Computed values

With DFT (LDA), we obtain for Na₆OTe₂ (space group Fm-3m, No. 225) a unit-cell volume (36 atoms) of 829.6 Å³.
Calculations on WB₆ (space group P-1, No. 2) with DFT-r2SCAN yield a unit-cell volume of 587.3 Å³, a number of formula units Z of 10 and a volume per atom of 8.390 Å³.